r2SCAN meta-GGA predicts that Sn$_2$Ir (#225) has a cohesive energy (E$_c$) of 4.81 eV per atom.
r2SCAN meta-GGA gives Rh$_2$Gd (#227) a cohesive energy (E$_c$) of 5.69 eV per atom.